Computed values

When orthorhombic Si2N2O(110) on top of TiO2(110) [P4_2/mnm] is calculated with r²SCAN+rVV10, the work of separation is 1.47 J/m², the shortest distance across is 1.65 Å and the interface dipole is 1.11 eV.
We ran r²SCAN+rVV10 on a Cr(110)/Ta-terminated ε-TaN-structured TaN(0001) stack and found that its work of separation is 5.42 J/m², its work of adhesion (at most twice the metal's surface energy) is 5.42 J/m², its contact angle is 43.1 degrees and its spacing is 2.20 Å.
We ran r²SCAN+rVV10 on tetragonal MgF2(110) on top of cubic CdS(110) and found that its work of separation is 0.320 J/m², its shortest distance across is 2.34 Å and its interface dipole is 0.111 eV.
When fcc Ag(111) on top of zinc-blende AlSb(110) is calculated with r²SCAN+rVV10 (remark: this method failed a lab check: work of separation), the work of separation is 1.20 J/m².
When zinc-blende ZnTe(110) on top of tetragonal ZrO2(100), lattice match 3 is calculated with r²SCAN+rVV10, the work of separation is 0.426 J/m², the shortest distance across is 1.96 Å and the interface dipole is 1.12 eV.
We ran r²SCAN+rVV10 on α-Ga(111) on top of tetragonal CuAl2(110) and found that its work of separation is 1.74 J/m², its shortest distance across is 2.45 Å and its contact potential is 0.0588 eV.
We ran r²SCAN+rVV10 on cubic RuAl(110) on top of C15 ZrW2(110) and found that its work of separation is 5.07 J/m², its shortest distance across is 2.54 Å and its contact potential is 0.68 eV.
When P63/mmc MoTe2(0001) on Immm Rb2PtS2(011) is calculated with r²SCAN+rVV10, the work of separation is 0.342 J/m², the shortest distance across is 3.64 Å and the interface dipole is 1.40 eV.